{"compound": "Mg3Cu2In intermetallic", "space_group": "P4/mmm, No. 123", "system": "+1.5% equibiaxial strain in (001)", "method": "r²SCAN", "remark": "doubtful: the k-mesh, or the interpolation on it, may be too coarse; without LO-TO splitting", "maximum zone-center phonon frequency (no LO-TO splitting) [cm-1]": 274}
{"compound": "PtAs2O2", "space_group": "R-3m, No. 166", "method": "r2SCAN+rVV10", "ΔH_f [eV/atom]": -0.20}
{"compound": "Sr3CrTa2O9 (strontium chromium tantalum oxide)", "space_group": "P-3m1, No. 164", "method": "r2SCAN+U", "small-sphere absorption in water over the 400–700 nm range [μm²/μm³]": 1.3, "small-sphere absorption in water over the 700–1350 nm range [μm²/μm³]": 21}
{"compound": "HfGeO4(001) [I41/a] on a HfO2(100) [Pca21] substrate", "method": "r2SCAN+rVV10", "W_sep [J m-2]": 3.36, "shortest interatomic distance across the interface [Å]": 2.11, "interface dipole potential [eV]": -0.398}
{"compound": "Zr3Pd3Zn2Al intermetallic", "space_group": "Amm2, No. 38", "method": "r²SCAN", "ΔH_f [eV/atom]": -0.67}
{"compound": "SbAs3Se6", "space_group": "P21/m, No. 11", "system": "erbium-for-antimony substitution", "method": "HSE06", "remark": "4f levels left out", "(2+/0) level relative to the valence band maximum [eV]": 0.24, "(2+/0) level's depth below the conduction band minimum [eV]": 0.71}
{"compound": "RbCoF3", "space_group": "Cmcm", "method": "r2SCAN+U", "energy above the convex hull [meV atom⁻¹]": 9, "D_calc [g/cm^3]": 4.58, "observed": "RbCoF3 (perovskite (cubic), Pm-3m): density 4.757 g/cm³ (295 K, X-ray)"}
{"compound": "LaEu2B2N4", "space_group": "Immm, No. 71", "method": "r²SCAN", "total magnetic moment per atom [μB/atom]": 0.00}
{"compound": "zircon-type scandium vanadate", "system": "valence-band holes", "method": "HSE06 + SOC", "thermoelectric power at 900 K and a carrier density of 1e+18 cm⁻³ [μV/K]": 828, "thermoelectric power at 900 K and a carrier density of 1e+19 cm⁻³ [μV/K]": 629, "thermoelectric power at 900 K and a carrier density of 1e+20 cm⁻³ [μV/K]": 432, "thermoelectric power at 900 K and a carrier density of 1e+21 cm⁻³ [μV/K]": 243}
{"compound": "LaTi11O20 (lanthanum titanium oxide)", "space_group": "P-1, No. 2", "method": "r2SCAN+U", "energy above the convex hull [meV atom⁻¹]": 15, "D_calc [g/cm^3]": 4.60}
{"compound": "Ba2EuReO6", "space_group": "I4/m", "method": "r²SCAN", "unscreened Drude ħω_p [eV]": 1.45, "unscreened plasma energy (minimum over polarisation directions) [eV]": 1.37, "first (lowest) plasmon energy [eV]": 1.34, "width of the transparent window on the high-energy side of the plasmon [eV]": 2.21, "solar absorptivity of the opaque material [%]": 72, "daylight transmission at 10 nm thickness [%]": 97}
{"compound": "C12H16Cs2N12O16Zn", "space_group": "C2/m, No. 12", "method": "r2SCAN+rVV10", "m_h at 9° to the (100) plane normal [m₀]": 9.9, "effective mass of holes in the b direction [m₀]": 12, "effective hole mass along a direction tilted 9° from the c axis [m₀]": 26}
{"compound": "Ca2NiCu4Ga3", "space_group": "P-4m2", "method": "r²SCAN", "optical dielectric constant (real part, 633 nm)": -14, "imaginary part of the dielectric function at 633 nm": 13}
{"compound": "MnFe3Pd4", "space_group": "P4mm", "method": "r²SCAN", "remark": "the magnetic order is undecided", "highest magnetic moment on any atom [μ_B]": 3.76, "magnetisation μ_0M [T]": 0.00, "absolute DOS spin polarization at E_F [%]": 0.00, "FM stabilisation energy against the most favourable competing order [meV per magnetic atom]": -3}
{"compound": "Ag2BeSnS4 (silver beryllium tin sulfide)", "space_group": "I-4, No. 82", "system": "missing silver atom, Wyckoff position 2a (0, 0, 0)", "method": "HSE06", "(0/-) level relative to the valence band maximum [eV]": 0.12, "(0/-) level's depth below the conduction band minimum [eV]": 1.96}
{"compound": "AgAlSnS4 (silver aluminum tin sulfide)", "space_group": "I-4, No. 82", "method": "r2SCAN shifted to the HSE06 gap", "direct-transition absorption onset at α = 1 × 10⁴ cm⁻¹ [eV]": 2.88, "calculated blueshift of the absorption onset from the bandgap [eV]": 0.13, "direct-transition absorption onset at α = 10 × 10⁴ cm⁻¹ [eV]": 3.26, "direct absorption coefficient at 589 nm [per μm]": 0.00, "ideal solar conversion efficiency of a 0.5 micron thick PV cell without phonon-assisted absorption [%]": 5.6}